Within r2SCAN, CuMg2AlTe4 (space group I-42m) is found to have a highest principal lattice thermal conductivity (LTC) at 300 K from an r2SCAN phonon BTE calculation of 7.26 W/(m K).